First-principles data

* InP3 [R-3m]: HSE06+SOC intrinsic Seebeck coefficient at room temperature with DOS scattering -25 μV K⁻¹, intrinsic Seebeck coefficient at 600 K with DOS scattering -55 μV K⁻¹, intrinsic Seebeck coefficient at 900 K with DOS scattering -73 μV K⁻¹